Formula & Space group & Case & Functional & Remark & Result & experimental value \\
\hline
Sc2PdGa8 & P4/mmm & - & DFT-r2SCAN & - & shear modulus 38.5 GPa; Young's modulus E 101 GPa; transverse contraction ratio 0.31; ρ 6.67 g cm⁻³; hydrostatic bulk modulus 89.4 GPa; universal anisotropy index A^U 0.40 & - \\
CsK2Sr2Cl7 & C2/m & - & r2SCAN+rVV10 & - & energy above hull (E_hull) 88 meV/atom; cohesive energy 3.85 eV atom⁻¹; ρ 2.50 g cm⁻³ & - \\
Ta3In2S6 & R32 & - & DFT-PBEsol & - & unit-cell edge length a 5.733 Å; length of lattice vector c 23.83 Å; ρ 7.087 g cm⁻³; average distance from each atom to its closest neighbor 2.545 Å & - \\
NaLiHfCl6 & P-31c & - & r2SCAN+rVV10 shifted to the HSE06 gap & - & ordinary-ray index of refraction at a wavelength of 589 nm 1.82; refractive index n_c at 589 nm 1.81 & - \\
BeZn3SeTe2S & Pmm2 & - & DFT-PBEsol & doubtful & mean electronic dielectric constant ε_∞ 7.659; directionally averaged long-wavelength refractive index 2.768 & - \\
C15H15F2N3O4S & P-1 & - & DFT-r2SCAN & - & r2SCAN band gap without spin-orbit coupling 2.17 eV & - \\
ZrSnTe & P4/nmm & - & DFT-r2SCAN & doubtful & ρ_ab (phonon-limited, 300 K) 22.83 uOhm cm; c-axis resistivity due to electron-phonon scattering at 300 K 223.3 uOhm cm; dimensionless electron–phonon coupling λ_el-ph 0.117; electronic mean free path ℓ at 300 K 14.30 nm & - \\
Ti5VN3 & Cmmm & - & DFT-r2SCAN & - & logarithmic volume derivative of the magnetic moment 5.34; hydrostatic bulk modulus 216 GPa & - \\
La2Pt2Te & P4/mbm & - & r2SCAN+rVV10 & - & absorption cross section per unit volume of a small sphere in water from 400 to 700 nm 13 μm²/μm³; absorption cross section per unit volume of a small sphere in water from 700 to 1350 nm 5.0 μm²/μm³ & - \\
NbF5 & Pmc2_1 & - & r2SCAN+rVV10 & - & E_f -3.3 eV atom⁻¹ & NbF5 (C2/m): formation enthalpy -1814.7 kJ/mol (298 K) \\
Ca3GdSb3 & Cc & - & r2SCAN+rVV10 & - & electron density-of-states effective mass 1.8 mₑ; effective density of states in the conduction band at 300 K 6e+19 per cm³; energy offset of the next same-spin conduction band 0.02 eV; hole mass 0.31 mₑ; valence-band density-of-states effective mass 0.34 mₑ; effective density of states in the valence band at 300 K 5e+18 per cm³ & - \\
InAl5As4Bi2 & P3m1 & - & DFT-r2SCAN & - & ρ 5.044 g cm⁻³; average distance from each atom to its closest neighbor 2.547 Å; unit-cell edge length a 4.185 Å; length of lattice vector c 21.00 Å; mean bond length between the Bi site and its 4 nearest neighbours 2.723 Å & - \\
Co3Si & Cmcm & (010) face, 3.7 Å film & DFT-PBEsol & - & average distance from each atom to its closest neighbor 2.339 Å; distance between the top and bottom atomic planes of the slab 1.970 Å; smallest interatomic separation 2.333 Å & - \\
RbMg6AlGe3O13(OH)F & P-1 & - & DFT-r2SCAN & - & shear modulus 38 GPa; Young's modulus E 95 GPa & - \\
Rh3PtZn4 & P4/mmm & - & DFT-r2SCAN & - & Fermi-level density of states 0.35 per eV per atom & - \\
ZrSiO4 & I41/amd & Al on Si's site next to La on Zr's site & PBE0 & - & binding energy E_b for Al(Si)^0 + La(Zr)^- ⇌ (Al(Si)-La(Zr))^- (positive = bound) 0.04 eV; binding energy E_b for Al(Si)^- + La(Zr)^- ⇌ (Al(Si)-La(Zr))^2- (positive = bound) -0.43 eV & - \\
CsNaSbCl6 & P312 & - & r2SCAN+rVV10 & - & total magnetic moment per atom 0.0 Bohr magnetons per atom & - \\
ScNi2Ge3 & Fmmm & Pt substituting for Ni (5-fold site), 1 in 8 & DFT-r2SCAN & - & unit-cell edge length a 5.622 Å; cell parameter along the b axis 5.623 Å; length of lattice vector c 24.08 Å; average nearest-neighbor distance at the 5-coordinate dopant site 2.437 Å; relative change in volume per atom 2.521 % & - \\
ZrO2-Al2O3-HfO2-SiO2 glass (molar ratio 47.5:13:20.3:19.2) & - & - & r2SCAN+rVV10 & a learned potential made the glass & Cahill-Pohl minimum thermal conductivity at 300 K 1.1 W/mK; high-T Cahill-Watson-Pohl minimum thermal conductivity 1.3 W/mK; longitudinal wave velocity 5.86 km s⁻¹; shear sound velocity 3.09 km s⁻¹ & - \\
Mg7Ga & P-6m2 & - & DFT-HSE06 & doubtful: it includes the strain energy of another functional's geometry & E_f 0.0 eV atom⁻¹ & - \\
RbKPt2O4 & Amm2 & (010) face, 7.1 Å film & DFT-r2SCAN & - & N(E) within ~0.2 eV of E_F 0.530 states/eV per atom & - \\
SrGa3Al9O19 & P6_3/mmc & - & DFT-r2SCAN & - & electric field gradient (EFG) V_zz at strontium nuclei -2.08 ×10²¹ V/m²; electric field gradient asymmetry η at the strontium nucleus 0.00; Sr quadrupolar coupling magnitude 15.3 MHz; frequency of the uppermost Sr NQR line 2.55 MHz & - \\
GdTa3O9 & Pnma & - & DFT-HSE06 & - & calculated minimum direct band gap 4.32 eV; calculated fundamental gap including spin–orbit effects 4.28 eV & - \\
Ca2MnIr3Ga4 & P-4m2 & - & DFT-r2SCAN & - & number of electrons in occupied 4p states per Ga atom 2.4; E_F-referenced center of mass of the occupied Ga 4p partial DOS -3.28 eV & - \\
Na2PbF6 & P42/mnm & - & DFT-HSE06 & - & calculated minimum direct band gap 5.68 eV; calculated fundamental gap including spin–orbit effects 5.68 eV; calculated direct band gap with SOC 5.70 eV & - \\
Ti2VCrBC3 & Cmcm & - & DFT-r2SCAN & - & ρ 5.43 g cm⁻³; formation energy with respect to competing phases 29 meV/atom; cohesive energy 6.55 eV atom⁻¹; DOS at E_F 0.29 per eV per atom & - \\
RbCaSbCl6 & P312 & - & r2SCAN+rVV10 & - & calculated band gap E_g 3.8 eV & - \\
Ca3Hf3MoN8 & R-3m & - & DFT-r2SCAN & - & conduction-band effective mass 0.42 mₑ & - \\
BaNd2NiO5 & Immm & at 300 K & r2SCAN+U & - & size of cubic forces relative to harmonic forces in per cent for classical thermal motion 15; percent 4-phonon contribution to τ⁻¹ of heat-carrying phonons 21; percentage of κ_lat carried by phonon coherences 19 & - \\
BaCe2MnN4 & Cmcm & - & r2SCAN shifted to the HSE06 gap & - & zero-frequency electronic refractive index 3.25; high-frequency dielectric constant 10.6; refractive index n (λ = 589 nm) 3.60; Δn (long-wavelength limit) 0.340; birefringence (λ = 589 nm) 0.291; photon energy at which the direct absorption coefficient reaches 1 μm⁻¹ 1.15 eV & - \\
Y2NiSiO6 & Pca2_1 & - & r2SCAN+U & - & V/N 12 Å³/atom & - \\
Rh4BeSi2 & P4/mmm & - & DFT-r2SCAN & - & bare plasma frequency ω_pl 6.59 eV; √⟨v_F²⟩ 8.58 ×10⁵ m/s; resistivity–mean free path product (ρλ) 10.2 ×10⁻¹⁶ Ω m²; minimum plasma frequency 6.46 eV; highest plasma frequency ω_p in any direction 6.65 eV; resistivity × MFP along the best axis 10.0 ×10⁻¹⁶ Ω m² & - \\